Simulation summary

compound & space group & system & theory & remark & result \\
\hline
alpha-quartz-type BAsO₄ & - & arsenic interstitial & r²SCAN with HSE06 band edges & further charges may be stable & E_ZPL (hole capture, initial charge -1) 3.40 eV; relaxation energy E_rel (hole capture, initial charge -1) 1.23 eV; mean phonon energy Eph for capture of a hole by the -1 charge state 52 meV; lower bound on the Huang–Rhys factor S for hole capture in charge state -1 23.7; classical barrier for nonradiative hole capture in charge state -1 0.96 eV; luminescence peak if a centre of charge -1 captures a hole radiatively 2.17 eV \\
monoclinic CaZrSi₂O₇ & #5 & lithium substitutional on calcium & r²SCAN with HSE06 band edges & further charges may be stable & zero-phonon line for electron capture in charge state 0 5.11 eV; relaxation energy for electron capture in charge state 0 1.51 eV; mean energy of the phonons coupled to electron capture by a center of charge 0 73 meV; lower limit on the Huang–Rhys factor for electron capture by a center of charge 0 20.7; classical barrier for electron capture by multiphonon emission at a center of charge 0 2.14 eV; luminescence band maximum for radiative capture of an electron by the defect with charge 0 3.60 eV \\
AgI3O8 & Pnc2 & interstitial O & r²SCAN with HSE06 band edges & - & zero-phonon line for electron capture in charge state -1 2.17 eV; luminescence band maximum for radiative capture of an electron by the defect with charge -1 1.55 eV; PL FWHM (300 K, electron capture, initial charge -1) 0.50 eV \\
orthorhombic CdZn₃O₄ & #31 & oxygen monovacancy, Wyck. 2a, frac. coords. 0 0.8 0.13 & r²SCAN with HSE06 band edges & further charges may be stable & E_ZPL (hole capture, initial charge 0) 1.25 eV; relaxation energy E_rel (hole capture, initial charge 0) 0.63 eV; mean phonon energy Eph for capture of a hole by the 0 charge state 26 meV; lower bound on the Huang–Rhys factor S for hole capture in charge state 0 23.9; classical barrier for nonradiative hole capture in charge state 0 0.15 eV; luminescence peak if a centre of charge 0 captures a hole radiatively 0.62 eV \\
monoclinic CaInF₅ & #15 & samarium substitutional on calcium & r²SCAN with HSE06 band edges & - & E_ZPL (hole capture, initial charge 0) 5.60 eV; relaxation energy E_rel (hole capture, initial charge 0) 2.35 eV; mean phonon energy Eph for capture of a hole by the 0 charge state 42 meV; lower bound on the Huang–Rhys factor S for hole capture in charge state 0 56.4; classical barrier for nonradiative hole capture in charge state 0 1.13 eV; luminescence peak if a centre of charge 0 captures a hole radiatively 3.25 eV \\
WMoS4 & Cmm2 & interstitial H & r²SCAN+rVV10 with HSE06 band edges & - & E_ZPL (hole capture, initial charge 0) 0.91 eV; relaxation energy E_rel (hole capture, initial charge 0) 0.40 eV; mean phonon energy Eph for capture of a hole by the 0 charge state 54 meV; lower bound on the Huang–Rhys factor S for hole capture in charge state 0 7.4; classical barrier for nonradiative hole capture in charge state 0 0.16 eV; luminescence peak if a centre of charge 0 captures a hole radiatively 0.50 eV \\
monoclinic Al₇BN₈ & #8 & carbon substitutional on nitrogen, Wyck. 2a, frac. coords. 0.42 0 0.67 & HSE06 & - & zero-phonon line for electron capture in charge state 0 3.20 eV; mean energy of the phonons coupled to electron capture by a center of charge 0 90 meV; PL FWHM (300 K, electron capture, initial charge 0) 0.69 eV \\
orthorhombic Sr₂TbAlSe₅ & #36 & strontium on the terbium site & r²SCAN+rVV10 with HSE06 band edges & further charges may be stable & zero-phonon line for electron capture in charge state 0 2.08 eV; relaxation energy for electron capture in charge state 0 0.42 eV; mean energy of the phonons coupled to electron capture by a center of charge 0 21 meV; lower limit on the Huang–Rhys factor for electron capture by a center of charge 0 19.5; classical barrier for electron capture by multiphonon emission at a center of charge 0 1.67 eV; luminescence band maximum for radiative capture of an electron by the defect with charge 0 1.67 eV \\
ZnWO4 & P2/c & Cl on O's site, site 4g at 0.24 0.12 0.6 & r²SCAN with HSE06 band edges & - & E_ZPL (hole capture, initial charge 0) 3.57 eV; relaxation energy E_rel (hole capture, initial charge 0) 0.82 eV; mean phonon energy Eph for capture of a hole by the 0 charge state 70 meV; lower bound on the Huang–Rhys factor S for hole capture in charge state 0 11.7; classical barrier for nonradiative hole capture in charge state 0 2.30 eV; luminescence peak if a centre of charge 0 captures a hole radiatively 2.75 eV \\
SrLaAgSe2S & Cmcm & S vacancy & r²SCAN+rVV10 with HSE06 band edges & further charges may be stable & zero-phonon line for electron capture in charge state +2 1.52 eV; relaxation energy for electron capture in charge state +2 0.50 eV; mean energy of the phonons coupled to electron capture by a center of charge +2 14 meV; lower limit on the Huang–Rhys factor for electron capture by a center of charge +2 36.9; classical barrier for electron capture by multiphonon emission at a center of charge +2 0.52 eV; luminescence band maximum for radiative capture of an electron by the defect with charge +2 1.02 eV \\
orthorhombic ZnGaAlO₄ & #74 & europium substitutional on zinc & r²SCAN with HSE06 band edges & - & E_ZPL (hole capture, initial charge 0) 3.65 eV; relaxation energy E_rel (hole capture, initial charge 0) 0.74 eV; mean phonon energy Eph for capture of a hole by the 0 charge state 80 meV; lower bound on the Huang–Rhys factor S for hole capture in charge state 0 9.2; luminescence peak if a centre of charge 0 captures a hole radiatively 2.92 eV \\
InAl2As3 & Cc & As vacancy, site 4a at 0.14 0.09 0.39 & r²SCAN+rVV10 with HSE06 band edges & - & zero-phonon line for electron capture in charge state 0 1.04 eV; relaxation energy for electron capture in charge state 0 0.49 eV; mean energy of the phonons coupled to electron capture by a center of charge 0 16 meV; lower limit on the Huang–Rhys factor for electron capture by a center of charge 0 30.2; classical barrier for electron capture by multiphonon emission at a center of charge 0 0.15 eV; luminescence band maximum for radiative capture of an electron by the defect with charge 0 0.55 eV \\
ferroelectric LiNbO₃ & #161 & chlorine substitutional on oxygen & HSE06 & further charges may be stable & E_ZPL (hole capture, initial charge 0) 4.30 eV; relaxation energy E_rel (hole capture, initial charge 0) 0.85 eV; mean phonon energy Eph for capture of a hole by the 0 charge state 86 meV; lower bound on the Huang–Rhys factor S for hole capture in charge state 0 9.9; classical barrier for nonradiative hole capture in charge state 0 3.48 eV; luminescence peak if a centre of charge 0 captures a hole radiatively 3.45 eV \\
monoclinic BaAg₂PdF₆ & #12 & fluorine interstitial & r²SCAN with HSE06 band edges & further charges may be stable & zero-phonon line for electron capture in charge state 0 1.96 eV; relaxation energy for electron capture in charge state 0 1.00 eV; mean energy of the phonons coupled to electron capture by a center of charge 0 39 meV; lower limit on the Huang–Rhys factor for electron capture by a center of charge 0 25.3; classical barrier for electron capture by multiphonon emission at a center of charge 0 0.23 eV; luminescence band maximum for radiative capture of an electron by the defect with charge 0 0.96 eV \\
w-BN & P63mc & N vacancy & r²SCAN with HSE06 band edges & further charges may be stable & E_ZPL (hole capture, initial charge -3) 4.01 eV; relaxation energy E_rel (hole capture, initial charge -3) 0.62 eV; luminescence peak if a centre of charge -3 captures a hole radiatively 3.39 eV; free-to-bound emission linewidth at 300 K (hole capture in charge state -3) 0.61 eV \\
orthorhombic GeS₂ & #43 & aluminum substitutional on germanium, Wyck. 8a, frac. coords. 0 0 0 & r²SCAN+rVV10 with HSE06 band edges & - & zero-phonon line for electron capture in charge state 0 2.44 eV; relaxation energy for electron capture in charge state 0 0.76 eV; mean energy of the phonons coupled to electron capture by a center of charge 0 31 meV; lower limit on the Huang–Rhys factor for electron capture by a center of charge 0 24.8; classical barrier for electron capture by multiphonon emission at a center of charge 0 0.92 eV; luminescence band maximum for radiative capture of an electron by the defect with charge 0 1.67 eV \\